First-principles data

r2SCAN meta-GGA predicts that ZrV4Ru5 in P4/mmm has a Drude plasma frequency of 3.74 eV, an rms electron group velocity at EF of 2.97 ×10⁵ m/s, a ρ0 × λ of 12.0 ×10⁻¹⁶ Ω m², a lowest Drude plasma frequency of 2.07 eV, a largest principal plasma frequency of 4.33 eV and a ρ × λ (best axis) of 9.10 ×10⁻¹⁶ Ω m².
r2SCAN meta-GGA gives InZn3 in Cmcm, no. 63 a Drude plasma frequency of 8.30 eV, an rms electron group velocity at EF of 13.7 ×10⁵ m/s, a ρ0 × λ of 10.2 ×10⁻¹⁶ Ω m², a lowest Drude plasma frequency of 7.08 eV, a largest principal plasma frequency of 8.97 eV and a ρ × λ (best axis) of 8.74 ×10⁻¹⁶ Ω m².